AgTe3I (R3)
functional: a learned potential, which relaxed it where DFT didn't
volume, as a learned potential alone relaxes it: 41.26 Å³ per atom
formation energy, as a learned potential alone relaxes it: 0.065 eV per atom
energy above rivals, as a learned potential alone relaxes it: 192 meV per atom